Simulation summary

At the DFT (PBEsol) level, rhombohedral ZnZrSb2 (R3m) shows a conventional cell volume (hexagonal axes) of 374.1 Å³ and a number of formula units Z of 3.

At the PET-MAD-S 1.6 (machine-learned potential) level, CsK2RbAu2P2 (Pm) shows a unit-cell volume of 246.6 Å³ and a number of formula units Z of 1.

At the rev-vdW-DF2 level, orthorhombic BaMnF4 (Cmc21) shows a unit-cell volume (Z = 4) of 381.4 Å³ and a volume per atom of 15.89 Å³.

According to HSEsol, BaAg2ZnGe (Imm2) has a conventional cell volume of 226.3 Å³, a number of formula units Z of 2 and a volume per atom of 22.63 Å³.

At the r2SCAN meta-GGA level, orthorhombic Cs3AuGe4 (Pmmn) shows a conventional cell volume of 588.6 Å³ and a number of atoms in the cell of 16.

At the r2SCAN meta-GGA level, cubic CdZn3S4 (P-43m) shows a unit cell volume of 167.2 Å³, a number of formula units Z of 1 and a volume per atom of 20.90 Å³.

At the HSE06 hybrid DFT level, tetragonal WGe2 (I4/mmm) shows a volume of the conventional unit cell (6 atoms) of 89.64 Å³.

According to r2SCAN meta-GGA, ScCoIrSi2 (I-4m2) has a volume of the unit cell (10 atoms) of 145.9 Å³ and a volume per atom of 14.59 Å³.

At the r2SCAN+rVV10 level, C (Fd-3m) shows a cell volume V of 45.12 Å³ and a number of atoms in the cell of 8.

At the DFT (PBEsol) level, rhombohedral Li2NbSbSe6 (R-3) shows a volume of the unit cell (hexagonal axes, 30 atoms) of 655.4 Å³ and a volume per atom of 21.85 Å³.

According to HSE06 hybrid DFT, RbAgSe (P4/nmm) has a cell volume V (6 atoms) of 171.7 Å³ and a volume per atom of 28.61 Å³.

According to DFT (PBEsol), Co4NiAg3 (R-3m) has a unit cell volume (hexagonal axes) of 309.1 Å³ and a number of formula units Z of 3.

According to r2SCAN meta-GGA, monoclinic Rh3Pt4As8P6 (P2/m) has a volume of the unit cell of 720.3 Å³ and a number of formula units Z of 2.

According to MACE-MPA-0 (machine-learned potential), orthorhombic K2TaNbO6 (Imm2) has a unit cell volume of 268.1 Å³ and a number of atoms in the cell of 20.

According to BLYP, orthorhombic ScBiO4 (Cmmm) has a unit cell volume of 170.1 Å³, a number of formula units Z of 2 and a volume per atom of 14.17 Å³.

At the HSE12s level, rhombohedral Ga4BP4Sb (R3m) shows a volume of the unit cell (hexagonal axes, Z = 3) of 602.8 Å³.